compound	space group	theory	result
Hf₃Fe₄Ge₂Si₂	#71	r2SCAN	volume of the conventional unit cell (22 atoms) 324.9 Å³
BaPt₃O₄	#223	r2SCAN	cell volume V 214.1 Å³; number of formula units Z 2
bismuth monotelluride (BiTe)	#225	BEEF-vdW	unit-cell volume 283.6 Å³; number of formula units Z 4; volume per atom 35.45 Å³
Hf₃Ru₆In₂Ga	#71	MACE-MPA-0 (machine-learned potential)	unit-cell volume 392.6 Å³; number of formula units Z 2
Rb₂AuBr	#63	PBEsol	conventional cell volume 606.6 Å³; number of atoms in the cell 16
Na2CuP	Cmcm	HSE06	conventional cell volume (Z = 4) 316.2 Å³; volume per atom 19.76 Å³
Pt2RuNiSi4	Pm	PBE	volume of the conventional unit cell (8 atoms) 113.8 Å³; volume per atom 14.22 Å³
ordered MnCr₂Se₃.₅S₀.₅	#160	r2SCAN	cell volume (hexagonal axes) 890.8 Å³; number of atoms in the cell 42
FrLiS	#63	PET-MAD-S 1.6+D3(BJ) (machine-learned potential)	volume of the conventional unit cell 418.3 Å³; number of atoms in the cell 12
SnPb3O4	I4mm	PBE+D3(BJ)	unit-cell volume 313.3 Å³; number of formula units Z 2
Ir₈Cu	#139	r2SCAN	conventional cell volume (Z = 2) 252.4 Å³
MgHg2Cd2Te5	I-4m2	HSE06+D3	volume of the unit cell 664.0 Å³; number of formula units Z 2; volume per atom 33.20 Å³